First-principles data

Rh$_4$NiMn$_3$ [No. 47] by r²SCAN → magnetization M 0.54 μ_B/atom
Pb$_2$Ge$_3$C [No. 44] by HSE → calculated VBM–CBM gap 0.00 eV